DFT results

Mg₃In (I4/mmm)
functional: r²SCAN, with faces that a learned potential relaxed and DFT didn't
energy of formation of a 5 nm nanocrystal based on surface slabs optimised with an ML potential instead of DFT: 0.015 eV atom⁻¹

EuZnAsF (R-3m)
functional: r²SCAN, with faces that a learned potential relaxed and DFT didn't
energy of formation of a 5 nm nanocrystal based on surface slabs optimised with an ML potential instead of DFT: -1.941 eV atom⁻¹